Q: What does SevenNet-0 (machine-learned potential) give for ScZn2Zr (P4/mmm) (remark: without LO-TO splitting)?
A: The top zone-centre optical mode is 158 1/cm.

Q: What does PBEsol give for Sc2AsBi (P4/mmm) (remark: without LO-TO splitting)?
A: The top zone-centre optical mode is 262 1/cm.